Mn3Ti3Sn2O16 in Cm was studied in r²SCAN+U, where its electron density of states mass equals 5.1 m_e, its effective density of conduction states at 300 K equals 2.9e+20 per cm³, its distance to the next conduction band of its spin equals 0.00 eV, its hole mass equals 6.0 m_e, its hole density of states mass equals 7.5 m_e and its effective density of valence states at 300 K equals 5.1e+20 per cm³.

D022 tantalum trialuminide (-1% biaxial strain in the (001) plane) was studied in DFT (PBEsol), where its calculated band gap equals 0.00 eV. As measured, unstrained TaAl3 (I4/mmm) has a band gap of 0 eV (metallic, no gap).

Within r2SCAN meta-GGA, monoclinic Na<sub>4</sub>Ca<sub>2</sub>SiP<sub>4</sub> in Cc is found to have a hole mass (at 13° from the normal to the ab plane) of 0.76 m_e, a hole mass (at 13° from a) of 2.3 m_e and a hole mass (along b) of 3.0 m_e.

rhombohedral SrCd<sub>3</sub>Cl<sub>8</sub> in R-3m was studied in r²SCAN+rVV10, where its electrons per atom (filled shells, Cd 4d) equals 10, its band centre from the valence band top (filled shells, Cd 4d) equals -6.41 eV, its electrons per atom (filled shells, Cl 3p) equals 5.7 and its band centre from the valence band top (filled shells, Cl 3p) equals -1.30 eV.